Simulation summary

Q: What does r²SCAN+rVV10 give for AsKMg (space group #129)?
A: The unit cell volume (Z = 2) is 158.0 Å³.

Task: estimate the r2SCAN result for LiNOTi (space group #59).
Answer: unit cell volume 88.72 Å³ and number of formula units Z 2